DFT results

rhombohedral Ca3Zn5Ru2O12 in R32 was studied in GGA-PBEsol (remark: another spin order may be lower), where its net magnetic moment equals 4.00 μB/formula unit.

Within r2SCAN+rVV10, LiPH3Cl in P21/m is found to have a net magnetic moment of 0.00 μB/formula unit.